Simulation summary

Crystal	Space group	Functional	Remark	Total magnetic moment per atom [μB per atom]
Ba3VO5	I4/mcm	r2SCAN+U	the magnetic order is undecided	0.0
NaGd(SO4)2	P2_1/m	r²SCAN	-	0.6